First-principles data

When HgSnF6 in P4/mmm is calculated with DFT-LDA, the unit cell volume (Z = 1) is 154.5 Å³ and the volume per atom is 19.31 Å³. We ran r2SCAN meta-GGA on CuIn2AsTe2 in I-4m2 and found that its volume of the unit cell is 356.5 Å³, its number of formula units Z is 2 and its volume per atom is 29.71 Å³.